DFT results

compound	symmetry	case	functional	remark	result
(001) LaOI surface	P4/nmm	outermost layer I, subsurface La	r²SCAN+rVV10	-	shift of the outer I atoms toward the vacuum, relative to the slab midplane 0.02 angstrom
Ca2Ti2SnSiO10	C2	-	PBEsol	-	computed band gap 2.7 eV
amorphous AlN	-	interstitial C, mean over sites	HSE06	this method failed its lab check in oxides; a learned potential made the glass	defect U_eff, charge state +2 2.01 eV; defect U_eff, charge state +1 -0.09 eV; defect U_eff, charge state 0 0.57 eV; defect U_eff, charge state -1 0.17 eV; defect U_eff, charge state -2 0.80 eV
ScVO4	Cmcm	at 600 K	r²SCAN	-	median heat-carrier MFP 12 nm; median vg (heat carriers) 3.4 km s⁻¹; median phonon scattering time for heat-carrying modes 3.5 ps